Calculated properties

D03 Cu3Al, (001) biaxial strain, ε = +0.8% | PET-OMat-S (machine-learned potential) | volume: 12.4 Å³/atom